Computed values

compound	space group	method	result	experimental value
antifluorite Rh2As	-	DFT (r2SCAN)	mean linear thermal expansion (100 K) 5.0 ppm/K; mean linear thermal expansion (200 K) 7.6 ppm/K; mean linear thermal expansion (300 K) 8.3 ppm/K; mean linear thermal expansion (400 K) 8.6 ppm/K; mean linear thermal expansion (500 K) 8.8 ppm/K; mean linear thermal expansion (700 K) 8.9 ppm/K	-
Gd5Ru2O12	C2/m	DFT (r2SCAN)	mean linear thermal expansion (100 K) 2.6 ppm/K; mean linear thermal expansion (200 K) 5.2 ppm/K; mean linear thermal expansion (300 K) 6.5 ppm/K; mean linear thermal expansion (400 K) 7.1 ppm/K; mean linear thermal expansion (500 K) 7.5 ppm/K; mean linear thermal expansion (700 K) 7.8 ppm/K	-
NiSnF6	R-3, No. 148	r2SCAN+U	mean linear thermal expansion (100 K) 12.2 ppm/K; mean linear thermal expansion (200 K) 20.0 ppm/K; mean linear thermal expansion (300 K) 23.0 ppm/K; mean linear thermal expansion (400 K) 25.0 ppm/K; mean linear thermal expansion (500 K) 25.0 ppm/K	-
alumotantite (AlTaO4)	-	DFT (r2SCAN)	mean linear thermal expansion (1000 K) 6.6 ppm/K; mean linear thermal expansion (1300 K) 6.7 ppm/K	-
ZrCuSi	Pnma, No. 62	DFT (r2SCAN)	mean linear thermal expansion (100 K) 5.3 ppm/K; mean linear thermal expansion (200 K) 8.4 ppm/K; mean linear thermal expansion (300 K) 9.4 ppm/K; mean linear thermal expansion (400 K) 9.8 ppm/K; mean linear thermal expansion (500 K) 10.1 ppm/K; mean linear thermal expansion (700 K) 10.3 ppm/K	-
monoclinic Gd2O3	C2/m	DFT (r2SCAN)	mean linear thermal expansion (100 K) 3.8 ppm/K; mean linear thermal expansion (200 K) 7.0 ppm/K; mean linear thermal expansion (300 K) 8.3 ppm/K; mean linear thermal expansion (400 K) 8.9 ppm/K; mean linear thermal expansion (500 K) 9.2 ppm/K; mean linear thermal expansion (700 K) 9.5 ppm/K	linear thermal expansion coefficient 10.5 10⁻⁶/K (monoclinic, mean)
CaCo2Si2	I4/mmm, No. 139	DFT (r2SCAN)	mean linear thermal expansion (100 K) 4.7 ppm/K; mean linear thermal expansion (200 K) 8.6 ppm/K; mean linear thermal expansion (300 K) 9.9 ppm/K; mean linear thermal expansion (400 K) 10.5 ppm/K; mean linear thermal expansion (500 K) 10.8 ppm/K; mean linear thermal expansion (700 K) 11.1 ppm/K	-
Sr4IrO6	R-3c	DFT (r2SCAN)	mean linear thermal expansion (100 K) 7.1 ppm/K; mean linear thermal expansion (200 K) 11.0 ppm/K; mean linear thermal expansion (300 K) 12.5 ppm/K; mean linear thermal expansion (400 K) 13.1 ppm/K; mean linear thermal expansion (500 K) 13.4 ppm/K; mean linear thermal expansion (700 K) 13.7 ppm/K	-